crystal	symmetry	case	theory	remark	result
LiMgAs	F-43m	at 5 GPa	LDA+SOC	-	hole conductivity effective mass (directional harmonic mean) 0.296 m_e
GeSnO3	Amm2	-	LAK	-	hole conductivity effective mass (directional harmonic mean) 1.473 m_e
InB3N4	P-43m	-	DFT (PBE)	doubtful	hole conductivity effective mass (directional harmonic mean) 0.968 m_e
MgO	-	-	DFT-LDA	-	hole conductivity effective mass (directional harmonic mean) 0.846 m_e
BeCaO2	I-42d	-	DFT (PBEsol)	-	hole conductivity effective mass (directional harmonic mean) 1.259 m_e
zinc-blende BP	F-43m	-	TPSS	-	hole conductivity effective mass (directional harmonic mean) 0.289 m_e
MgLaLuO4	I4mm	-	mBJ	doubtful	hole conductivity effective mass (directional harmonic mean) 2.496 m_e
antifluorite Li2Te	-	-1.2% uniaxial deformation along [111]	PBE+D3	doubtful	hole conductivity effective mass (directional harmonic mean) 0.370 m_e; elastic strain energy 0.919 meV atom⁻¹; uniaxial stress (tension positive) -1.442 GPa
Al3AsSb2	P3m1	+1.5% uniaxial strain along [0001]	WC	-	hole conductivity effective mass (directional harmonic mean) 0.177 m_e
CTi2O6	C222	-	r2SCAN meta-GGA	doubtful	hole conductivity effective mass (directional harmonic mean) 1.924 m_e
Al4Se3S	P3m1	on the lattice of Ga4Se3S	mBJ	-	hole conductivity effective mass (directional harmonic mean) 0.619 m_e
vacancy-ordered double perovskite Cs2SnCl6	-	1.5 GPa	DFT (PBEsol)	doubtful	hole conductivity effective mass (directional harmonic mean) 1.347 m_e
Be2SnSiN4	Ama2	-	AM05	-	hole conductivity effective mass (directional harmonic mean) 0.659 m_e; ΔE relative to the I-4 configuration 74.83 meV atom⁻¹
hexagonal Na3Sb	P6_3/mmc	(0001)-plane biaxial strain: +1%	DFT-LDA	-	hole conductivity effective mass (directional harmonic mean) 0.189 m_e; elastic strain energy 1.025 meV atom⁻¹; direction-averaged in-plane stress σip (positive for tension) 0.638 GPa
TiSiO4	Cmmm	-	DFT (PBEsol)	-	hole conductivity effective mass (directional harmonic mean) 1.782 m_e; GH 151.8 GPa; Young's modulus E in the Hill approximation 380.7 GPa; Voigt-Reuss-Hill Poisson ratio ν_VRH 0.254; longitudinal sound velocity vl (polycrystalline) 10.38 km/s
LuInGa2O6	Cm	-	DFT (PBE)	doubtful	hole conductivity effective mass (directional harmonic mean) 2.349 m_e